Calculated properties

Within r²SCAN, CdAlSbTe(11-20) surface [R3m, no. 160] is found to have a non-dissociative CH4 adsorption energy with the r2SCAN functional of -0.09 eV.
Within r²SCAN, Y3ZrTiSn3(0001) surface [P-6c2, no. 188] is found to have a non-dissociative CH4 adsorption energy with the r2SCAN functional of -0.32 eV.